DFT results

1. trigonal AgCl6NaRh in P-31c, No. 163: DFT-r2SCAN electron occupation of the 4d subshell per silver atom 9.8, barycentre of the filled part of the Ag 4d band referenced to the Fermi energy -2.30 eV, electron occupation of the 4d subshell per rhodium atom 7.5, barycentre of the filled part of the Rh 4d band referenced to the Fermi energy -2.62 eV, electron occupation of the 3p subshell per chlorine atom 5.4, barycentre of the filled part of the Cl 3p band referenced to the Fermi energy -2.35 eV
2. trigonal Ba3CaN6P2 in P-3m1, No. 164: DFT-r2SCAN electron occupation of the 5p subshell per barium atom 5.9, occupied Ba 5p band center relative to the valence band maximum -12.67 eV, electron occupation of the 3p subshell per phosphorus atom 1.6, occupied P 3p band center relative to the valence band maximum -4.75 eV, electron occupation of the 2p subshell per nitrogen atom 4.5, occupied N 2p band center relative to the valence band maximum -2.65 eV
3. monoclinic Cl2NbS2 in C2/m, No. 12: r²SCAN+rVV10 electron occupation of the 4d subshell per niobium atom 3.9, electron occupation of the 3p subshell per sulfur atom 4.1, occupied S 3p band center relative to the valence band maximum -4.10 eV, electron occupation of the 3p subshell per chlorine atom 5.4, occupied Cl 3p band center relative to the valence band maximum -3.50 eV
4. triclinic C10H10AuN2S8 in P-1, No. 2: r²SCAN+rVV10 electron occupation of the 2p subshell per carbon atom 2.7, occupied C 2p band center relative to the valence band maximum -6.00 eV, electron occupation of the 3p subshell per sulfur atom 4.0, occupied S 3p band center relative to the valence band maximum -4.06 eV
5. Na4CP2O7·2H2O in P-4: r²SCAN+rVV10 electron occupation of the 1s subshell per hydrogen atom 0.4, occupied H 1s band center relative to the valence band maximum -7.91 eV, electron occupation of the 2p subshell per carbon atom 2.6, occupied C 2p band center relative to the valence band maximum -5.85 eV, electron occupation of the 3p subshell per phosphorus atom 1.4, occupied P 3p band center relative to the valence band maximum -5.86 eV
6. monoclinic AuBa8O2 in C2/m, No. 12: r²SCAN+rVV10 electron occupation of the 5p subshell per barium atom 5.9, barycentre of the filled part of the Ba 5p band referenced to the Fermi energy -14.35 eV, electron occupation of the 5d subshell per gold atom 9.8, barycentre of the filled part of the Au 5d band referenced to the Fermi energy -4.86 eV, electron occupation of the 2p subshell per oxygen atom 5.3, barycentre of the filled part of the O 2p band referenced to the Fermi energy -3.86 eV
7. orthorhombic BrCdCl3K2 in Immm, No. 71: r²SCAN+rVV10 electron occupation of the 3p subshell per potassium atom 6.0, occupied K 3p band center relative to the valence band maximum -11.94 eV, electron occupation of the 4d subshell per cadmium atom 10, occupied Cd 4d band center relative to the valence band maximum -6.79 eV, electron occupation of the 4p subshell per bromine atom 5.7, occupied Br 4p band center relative to the valence band maximum -1.39 eV
8. monoclinic C14H10Br2HgN4S2 in C2/c, No. 15: r²SCAN+rVV10 electron occupation of the 5d subshell per mercury atom 10, occupied Hg 5d band center relative to the valence band maximum -5.57 eV, electron occupation of the 2p subshell per carbon atom 2.7, occupied C 2p band center relative to the valence band maximum -5.26 eV, electron occupation of the 2p subshell per nitrogen atom 3.5, occupied N 2p band center relative to the valence band maximum -4.32 eV
9. orthorhombic BiLa3Rh in Cmcm, No. 63: r²SCAN+rVV10 electron occupation of the 6s subshell per bismuth atom 1.6, barycentre of the filled part of the Bi 6s band referenced to the Fermi energy -10.76 eV, electron occupation of the 6p subshell per bismuth atom 3.6, barycentre of the filled part of the Bi 6p band referenced to the Fermi energy -2.34 eV
10. orthorhombic Mo5PdTa6 in Immm, No. 71: DFT-r2SCAN electron occupation of the 5d subshell per tantalum atom 3.8, barycentre of the filled part of the Ta 5d band referenced to the Fermi energy -2.35 eV, electron occupation of the 4d subshell per molybdenum atom 5.4, barycentre of the filled part of the Mo 4d band referenced to the Fermi energy -2.16 eV, electron occupation of the 4d subshell per palladium atom 9.0, barycentre of the filled part of the Pd 4d band referenced to the Fermi energy -4.29 eV
11. monoclinic La2N6PuU in P2_1/c, No. 14: DFT-r2SCAN electron occupation of the 2p subshell per nitrogen atom 3.7, occupied N 2p band center relative to the valence band maximum -2.40 eV
12. Heusler GaIr2Mn: DFT-r2SCAN electron occupation of the 4p subshell per gallium atom 2.4, barycentre of the filled part of the Ga 4p band referenced to the Fermi energy -4.77 eV
13. monoclinic PdRh3Sn4 in Pm, No. 6: DFT-r2SCAN electron occupation of the 5p subshell per tin atom 2.4, barycentre of the filled part of the Sn 5p band referenced to the Fermi energy -3.28 eV
14. Zr2Fe5SiB2 in Pm: DFT-r2SCAN electron occupation of the 4d subshell per zirconium atom 3.1, barycentre of the filled part of the Zr 4d band referenced to the Fermi energy -2.77 eV, electron occupation of the 3d subshell per iron atom 6.9, barycentre of the filled part of the Fe 3d band referenced to the Fermi energy -2.09 eV, electron occupation of the 3p subshell per silicon atom 3.0, barycentre of the filled part of the Si 3p band referenced to the Fermi energy -4.01 eV
15. tetragonal Ga6NbTi in P4/mmm, No. 123: DFT-r2SCAN electron occupation of the 4p subshell per gallium atom 2.1, barycentre of the filled part of the Ga 4p band referenced to the Fermi energy -4.14 eV
16. tetragonal As2CaPd5Sr in P4/mmm, No. 123: DFT-r2SCAN electron occupation of the 4d subshell per palladium atom 9.4, barycentre of the filled part of the Pd 4d band referenced to the Fermi energy -2.90 eV, electron occupation of the 4s subshell per arsenic atom 1.6, barycentre of the filled part of the As 4s band referenced to the Fermi energy -11.65 eV, electron occupation of the 4p subshell per arsenic atom 3.8, barycentre of the filled part of the As 4p band referenced to the Fermi energy -3.86 eV
17. trigonal Hf2MgP3 in P-3m1, No. 164: DFT-r2SCAN electron occupation of the 5d subshell per hafnium atom 3.0, electron occupation of the 3p subshell per phosphorus atom 4.1, barycentre of the filled part of the P 3p band referenced to the Fermi energy -3.52 eV
18. Co8O2(AsO6)(AsO4)2 in C2/m: r²SCAN+U electron occupation of the 2p subshell per oxygen atom 5.1, occupied O 2p band center relative to the valence band maximum -3.90 eV
19. monoclinic C17H14ClN3O4 in C2/c, No. 15: r²SCAN+rVV10 electron occupation of the 2p subshell per nitrogen atom 3.6, occupied N 2p band center relative to the valence band maximum -4.51 eV, electron occupation of the 3p subshell per chlorine atom 1.4, occupied Cl 3p band center relative to the valence band maximum -7.78 eV
20. Nb4SbS8 in P63/mmc: DFT-r2SCAN electron occupation of the 4d subshell per niobium atom 4.1, electron occupation of the 5s subshell per antimony atom 1.9, barycentre of the filled part of the Sb 5s band referenced to the Fermi energy -8.78 eV, electron occupation of the 5p subshell per antimony atom 2.2, electron occupation of the 3p subshell per sulfur atom 4.4, barycentre of the filled part of the S 3p band referenced to the Fermi energy -3.72 eV
21. rhombohedral Al7Cu2LaY2 in R-3m, No. 166: DFT-r2SCAN electron occupation of the 3d subshell per copper atom 9.7, barycentre of the filled part of the Cu 3d band referenced to the Fermi energy -3.60 eV, electron occupation of the 3p subshell per aluminum atom 2.3, barycentre of the filled part of the Al 3p band referenced to the Fermi energy -3.16 eV
22. hexagonal O9Rb2Si3Zr in P6_3/m, No. 176: DFT-r2SCAN electron occupation of the 4p subshell per rubidium atom 6.0, occupied Rb 4p band center relative to the valence band maximum -8.69 eV, electron occupation of the 4d subshell per zirconium atom 1.7, occupied Zr 4d band center relative to the valence band maximum -3.07 eV, electron occupation of the 3p subshell per silicon atom 0.9, occupied Si 3p band center relative to the valence band maximum -4.13 eV
23. orthorhombic Cl6FeTl3 in Cmc2_1, No. 36: r²SCAN+U+rVV10 electron occupation of the 6s subshell per thallium atom 1.9, occupied Tl 6s band center relative to the valence band maximum -2.90 eV, electron occupation of the 6p subshell per thallium atom 0.8, electron occupation of the 3d subshell per iron atom 5.8, occupied Fe 3d band center relative to the valence band maximum -6.24 eV, electron occupation of the 3p subshell per chlorine atom 5.5
24. orthorhombic La2Pd3Si5 in Ibam, No. 72: DFT-r2SCAN electron occupation of the 3p subshell per silicon atom 2.7, barycentre of the filled part of the Si 3p band referenced to the Fermi energy -3.70 eV
25. triclinic CuIn2S3Se in P1, No. 1: DFT-r2SCAN electron occupation of the 3d subshell per copper atom 9.5, barycentre of the filled part of the Cu 3d band referenced to the Fermi energy -2.23 eV, electron occupation of the 5s subshell per indium atom 1.0, barycentre of the filled part of the In 5s band referenced to the Fermi energy -6.23 eV, electron occupation of the 5p subshell per indium atom 1.5, electron occupation of the 4p subshell per selenium atom 4.5
26. orthorhombic Cs2MnS4Sn in Fddd, No. 70: r²SCAN+rVV10 electron occupation of the 5p subshell per cesium atom 6.0, occupied Cs 5p band center relative to the valence band maximum -8.06 eV, electron occupation of the 3d subshell per manganese atom 5.3, occupied Mn 3d band center relative to the valence band maximum -2.21 eV, electron occupation of the 5s subshell per tin atom 1.2, occupied Sn 5s band center relative to the valence band maximum -8.52 eV
27. monoclinic Au3Ir2La6Pt in C2/m, No. 12: DFT-r2SCAN electron occupation of the 5d subshell per lanthanum atom 2.0, barycentre of the filled part of the La 5d band referenced to the Fermi energy -2.65 eV, electron occupation of the 4f subshell per lanthanum atom 0.2, barycentre of the filled part of the La 4f band referenced to the Fermi energy -2.38 eV, electron occupation of the 5d subshell per iridium atom 8.0, barycentre of the filled part of the Ir 5d band referenced to the Fermi energy -2.60 eV
28. triclinic C6H6N4O3Pb in P-1, No. 2: r²SCAN+rVV10 electron occupation of the 6s subshell per lead atom 1.9, occupied Pb 6s band center relative to the valence band maximum -5.52 eV, electron occupation of the 6p subshell per lead atom 1.0, occupied Pb 6p band center relative to the valence band maximum -3.66 eV, electron occupation of the 2p subshell per carbon atom 2.6, occupied C 2p band center relative to the valence band maximum -5.38 eV
29. monoclinic NiO8P2Sr in C2/m, No. 12: r²SCAN+U electron occupation of the 3d subshell per nickel atom 7.9, occupied Ni 3d band center relative to the valence band maximum -4.20 eV, electron occupation of the 3p subshell per phosphorus atom 1.0, occupied P 3p band center relative to the valence band maximum -5.06 eV, electron occupation of the 2p subshell per oxygen atom 5.0, occupied O 2p band center relative to the valence band maximum -2.95 eV
30. monoclinic BiGaO5Zr in C2/c, No. 15: DFT-r2SCAN electron occupation of the 6s subshell per bismuth atom 1.8, occupied Bi 6s band center relative to the valence band maximum -8.42 eV, electron occupation of the 6p subshell per bismuth atom 1.2, occupied Bi 6p band center relative to the valence band maximum -3.54 eV, electron occupation of the 4s subshell per gallium atom 0.5, occupied Ga 4s band center relative to the valence band maximum -5.51 eV
31. SrMgZnSn2 in P4/nmm: DFT-r2SCAN electron occupation of the 3d subshell per zinc atom 10, barycentre of the filled part of the Zn 3d band referenced to the Fermi energy -7.84 eV, electron occupation of the 5s subshell per tin atom 1.7, barycentre of the filled part of the Sn 5s band referenced to the Fermi energy -7.43 eV, electron occupation of the 5p subshell per tin atom 3.9, barycentre of the filled part of the Sn 5p band referenced to the Fermi energy -2.44 eV
32. monoclinic As2MnSe4 in C2/m, No. 12: r²SCAN+rVV10 electron occupation of the 3d subshell per manganese atom 5.3, occupied Mn 3d band center relative to the valence band maximum -2.97 eV, electron occupation of the 4s subshell per arsenic atom 1.9, occupied As 4s band center relative to the valence band maximum -10.68 eV, electron occupation of the 4p subshell per arsenic atom 2.8, electron occupation of the 4p subshell per selenium atom 4.5